Calculations on NiGeTeO<sub>6</sub> (P-31c) (for T = 300 K) with r2SCAN+U yield a κ<sub>L</sub>,a of 16 W/(m·K), a phonon thermal conductivity along b of 16 W/(m·K) and a lattice thermal conductivity κ<sub>l</sub> in the c direction of 11 W/(m·K).

Calculations on Na<sub>2</sub>YBiTe<sub>3</sub>Se (Pm) with r²SCAN (remark: doubtful) yield an electron effective mass of 0.23 m_0.

Calculations on La<sub>2</sub>Pd<sub>4</sub>ZnSb<sub>3</sub> (P-4m2) with r²SCAN yield a DOS at E<sub>F</sub> with SOC of 0.44 per eV per atom.

With a fit to the RPA's screening (on r2SCAN's bands), we obtain for InAl3Sb4 (P-43m) an inverse screening radius of 1.12 Å⁻¹.